First-principles data

Task: estimate the r²SCAN result for MgAgNaF4 in Imma.
Answer: mean Bader basin volume (Na) 8.0 Å³, mean Bader basin volume (Ag) 23.4 Å³, mean Bader basin volume (Mg) 4.5 Å³ and mean Bader basin volume (F) 15.1 Å³

Task: estimate the r²SCAN result for Zn5Pd3Sr2 in Ibam.
Answer: mean Bader basin volume (Sr) 18.9 Å³, mean Bader basin volume (Pd) 24.4 Å³ and mean Bader basin volume (Zn) 17.5 Å³

Task: estimate the r²SCAN result for strontium dichromate in P42/nmc.
Answer: mean Bader basin volume (Sr) 17.0 Å³, mean Bader basin volume (Cr) 7.2 Å³ and mean Bader basin volume (O) 16.8 Å³

Task: estimate the r²SCAN+rVV10 result for KN3H8 in C2221.
Answer: mean Bader basin volume (K) 19.2 Å³, mean Bader basin volume (N) 18.5 Å³ and mean Bader basin volume (H) 4.0 Å³

Q: What does r²SCAN+rVV10 give for Eu3Ge2As4 in P21/c?
A: The mean Bader basin volume (Eu) is 20.7 Å³, the mean Bader basin volume (Ge) is 18.8 Å³ and the mean Bader basin volume (As) is 32.0 Å³.

Task: estimate the r²SCAN result for GaNi6Sb in P4/mmm.
Answer: mean Bader basin volume (Ni) 11.2 Å³, mean Bader basin volume (Ga) 11.2 Å³ and mean Bader basin volume (Sb) 15.7 Å³

Q: What does r²SCAN give for NaCmTiO4 in P4/nmm?
A: The mean Bader basin volume (Na) is 9.0 Å³, the mean Bader basin volume (Cm) is 16.5 Å³, the mean Bader basin volume (Ti) is 7.0 Å³ and the mean Bader basin volume (O) is 14.3 Å³.

Q: What does r²SCAN give for Ag2La3N in Cmmm?
A: The mean Bader basin volume (La) is 24.9 Å³, the mean Bader basin volume (Ag) is 27.9 Å³ and the mean Bader basin volume (N) is 15.8 Å³.

Task: estimate the r²SCAN+rVV10 result for C38H18O12S2 in P-1.
Answer: mean Bader basin volume (C) 9.5 Å³, mean Bader basin volume (H) 5.8 Å³, mean Bader basin volume (O) 15.8 Å³ and mean Bader basin volume (S) 5.6 Å³

Task: estimate the r²SCAN result for Co3FeSi4 in R3.
Answer: mean Bader basin volume (Fe) 10.8 Å³, mean Bader basin volume (Co) 10.9 Å³ and mean Bader basin volume (Si) 10.5 Å³

Q: What does r²SCAN give for RuRh3Ba8O16 in I4/mmm?
A: The mean Bader basin volume (Ba) is 22.6 Å³, the mean Bader basin volume (Rh) is 10.9 Å³, the mean Bader basin volume (Ru) is 9.8 Å³ and the mean Bader basin volume (O) is 12.8 Å³.

Q: What does r²SCAN+rVV10 give for BeTl2Br4 in P21/m?
A: The mean Bader basin volume (Tl) is 31.1 Å³, the mean Bader basin volume (Be) is 2.1 Å³ and the mean Bader basin volume (Br) is 35.9 Å³.

Task: estimate the r²SCAN+U result for Sr3YFeO6 in R-3c.
Answer: mean Bader basin volume (Sr) 16.4 Å³, mean Bader basin volume (Fe) 7.6 Å³, mean Bader basin volume (Y) 13.0 Å³ and mean Bader basin volume (O) 14.6 Å³

Task: estimate the r²SCAN result for Al3CuLa3 in C2/m.
Answer: mean Bader basin volume (La) 25.6 Å³, mean Bader basin volume (Cu) 22.8 Å³ and mean Bader basin volume (Al) 24.6 Å³

Task: estimate the r²SCAN result for Zn23Zr6 in Fm-3m.
Answer: mean Bader basin volume (Zr) 17.1 Å³ and mean Bader basin volume (Zn) 15.1 Å³

Task: estimate the r²SCAN+U+rVV10 result for CrCs5Cl8 in Cmmm.
Answer: mean Bader basin volume (Cs) 38.8 Å³, mean Bader basin volume (Cr) 9.3 Å³ and mean Bader basin volume (Cl) 34.3 Å³

Task: estimate the r²SCAN+rVV10 result for ScPbCsI6 in P312.
Answer: mean Bader basin volume (Cs) 41.1 Å³, mean Bader basin volume (Pb) 26.9 Å³, mean Bader basin volume (Sc) 11.5 Å³ and mean Bader basin volume (I) 54.3 Å³

Q: What does r²SCAN give for PtRh12Fe3 in P4/mmm?
A: The mean Bader basin volume (Fe) is 9.9 Å³, the mean Bader basin volume (Rh) is 14.4 Å³ and the mean Bader basin volume (Pt) is 15.7 Å³.

Task: estimate the r²SCAN result for BaCoGe2 in Cmcm.
Answer: mean Bader basin volume (Ba) 25.4 Å³, mean Bader basin volume (Co) 16.1 Å³ and mean Bader basin volume (Ge) 24.1 Å³

Q: What does r²SCAN give for BaZn in Pm-3m?
A: The mean Bader basin volume (Ba) is 31.4 Å³ and the mean Bader basin volume (Zn) is 36.5 Å³.

Q: What does r²SCAN+rVV10 give for TiZrS6 in Pm?
A: The mean Bader basin volume (Zr) is 11.8 Å³, the mean Bader basin volume (Ti) is 9.1 Å³ and the mean Bader basin volume (S) is 22.9 Å³.

Task: estimate the r²SCAN result for Zn3Ca4Ge in R-3m.
Answer: mean Bader basin volume (Ca) 15.0 Å³, mean Bader basin volume (Zn) 31.3 Å³ and mean Bader basin volume (Ge) 38.6 Å³

Task: estimate the r²SCAN result for Y2Au4AlSi3 in P-4m2.
Answer: mean Bader basin volume (Y) 15.7 Å³, mean Bader basin volume (Au) 25.2 Å³, mean Bader basin volume (Al) 7.3 Å³ and mean Bader basin volume (Si) 15.5 Å³

Task: estimate the r²SCAN+rVV10 result for Rb2U2S5 in Cmce.
Answer: mean Bader basin volume (Rb) 27.4 Å³, mean Bader basin volume (U) 18.9 Å³ and mean Bader basin volume (S) 28.1 Å³

Q: What does r²SCAN+rVV10 give for HfDy3Tl3S8 in R-3m?
A: The mean Bader basin volume (Tl) is 30.1 Å³, the mean Bader basin volume (Dy) is 15.5 Å³, the mean Bader basin volume (Hf) is 12.5 Å³ and the mean Bader basin volume (S) is 29.7 Å³.

Task: estimate the r²SCAN result for Cu3Zr in Fm-3m.
Answer: mean Bader basin volume (Zr) 13.3 Å³ and mean Bader basin volume (Cu) 14.5 Å³

Task: estimate the r²SCAN+U result for PuBiNa2O6 in R3.
Answer: mean Bader basin volume (Na) 8.7 Å³, mean Bader basin volume (Bi) 17.3 Å³, mean Bader basin volume (Pu) 13.3 Å³ and mean Bader basin volume (O) 15.8 Å³

Q: What does r²SCAN give for Zn2Ag2La3Si4 in Immm?
A: The mean Bader basin volume (La) is 22.6 Å³, the mean Bader basin volume (Ag) is 23.5 Å³, the mean Bader basin volume (Zn) is 15.6 Å³ and the mean Bader basin volume (Si) is 22.1 Å³.

Q: What does r²SCAN give for Ga2Ag3Mg in Cmmm?
A: The mean Bader basin volume (Mg) is 6.1 Å³, the mean Bader basin volume (Ag) is 20.3 Å³ and the mean Bader basin volume (Ga) is 18.1 Å³.

Task: estimate the r²SCAN result for Tl27Rb14Cs in P-62m.
Answer: mean Bader basin volume (Cs) 46.4 Å³, mean Bader basin volume (Rb) 35.3 Å³ and mean Bader basin volume (Tl) 42.3 Å³

Q: What does r²SCAN+rVV10 give for SrRbCl3 in Pnma?
A: The mean Bader basin volume (Rb) is 28.9 Å³, the mean Bader basin volume (Sr) is 18.5 Å³ and the mean Bader basin volume (Cl) is 37.9 Å³.

Q: What does r²SCAN give for Zn4Ca3P2 in P-62m?
A: The mean Bader basin volume (Ca) is 13.3 Å³, the mean Bader basin volume (Zn) is 19.0 Å³ and the mean Bader basin volume (P) is 28.5 Å³.